Calculated properties

C2 P1 Sc4 (Cmcm) by r2SCAN → E_form -0.98 eV atom⁻¹
In1 O6 V1 Zn2 (C2/c) by r2SCAN shifted to the HSE06 gap → principal refractive index at 589 nm (axis inclined 6° to c) 2.03, refractive index along the b axis at 589 nm 2.13, refractive index nearly perpendicular to (100) at a wavelength of 589 nm 2.17
Li2CdNiF6 (R3) by r2SCAN+U shifted to the HSE06 gap → long-wavelength limit of the optical refractive index n_∞ 1.51, electronic contribution to the dielectric constant 2.27, n at 589 nm 1.52, long-wavelength refractive-index anisotropy 0.006, birefringence Δn at 589 nm 0.007, V-number 71
Lu1 Mn1 Rb1 S3 (Cmcm) by r2SCAN+rVV10 → m_e*[001] 1.9 mₑ, m_e* along a 2.3 mₑ, electron m* (∥ b) 20 mₑ
C7H7BO3 (Cc) by r2SCAN+rVV10 shifted to the HSE06 gap → principal refractive index at 589 nm (axis inclined 17° to c) 1.54, index of refraction at 589 nm along a principal axis tilted 12° from a 1.91, refractive index along the b axis at 589 nm 2.14
Ba1 F7 Ga1 Mn1 (C2/c) by r2SCAN+U → net magnetization 0.00 μB per atom
Al5P2AsSb2 (Imm2), at 3 GPa by TASK → directional harmonic mean hole mass ⟨1/m_h*⟩⁻¹ 0.301 mₑ
Hg1 Rb4 Sb2 (R-3m) by AK13 (remark: doubtful) → m_e* 2.99 mₑ
Cd1 Ce1 K2 O4 (P2/m) by r2SCAN → mean atomic volume 16.1 A^3/atom
Au1 Cr1 Te4 (P2/m) by PBEsol → electron-phonon resistivity at 300 K 100.0 uOhm cm
Co5Al (P-62m) by r2SCAN → net magnetization 1.41 μB per atom
Sr2YTaO6 (P21/c), N on O's site, site 4e at 0.35 0.23 0.04 by r2SCAN with HSE06 band edges (remark: further charges may be stable) → charge-state transition level (3+/2+) referenced to the VBM 1.11 eV, charge-state transition level (3+/2+) under the CBM 4.36 eV, charge-state transition level (2+/0) referenced to the VBM 1.84 eV, charge-state transition level (2+/0) under the CBM 3.63 eV, charge-state transition level (0/−) referenced to the VBM 2.21 eV, charge-state transition level (0/−) under the CBM 3.26 eV